Computed values

According to r2SCAN+rVV10, the (101) surface of Sr2Sb (I4/mmm) has a surface energy of 0.61 J/m^2. According to DFT (PBEsol), the (100) surface of BaSrSn (Pnma) has a surface energy of 0.54 J/m^2. At the r2SCAN+rVV10 level, La3 N2 (010) (C2/m, no. 12) shows a surface energy of 0.86 J/m^2. At the r2SCAN+rVV10 level, Al2 Bi1 Nd1 O6 (01-12) (R3, no. 146) (remark: may be polar) shows a surface energy of 1.68 J/m^2. At the HSE06 hybrid DFT level, the (11-20) surface of La2PdCuGe2 (P-6m2) (8.6 Å film) (remark: doubtful: it includes the strain energy of another functional's geometry) shows a surface energy of 1.27 J/m^2. According to r2SCAN meta-GGA, the (10-10) surface of Li3DySb2 (P-3m1) (ending in Li (out of LiSb) over Sb (out of LiSb) and LiDy) has a surface energy of 0.77 J/m^2. At the r2SCAN meta-GGA level, CaBe2Ge2-type SrPd2Sb2 (100) (top layer SrPd2Sb2, then SrPd2Sb2) shows a surface energy of 0.69 J/m^2. At the r2SCAN meta-GGA level, Al2 Co1 Si2 (001) (C2/m, no. 12) (spin polarization neglected) shows a surface energy of 0.76 J/m^2.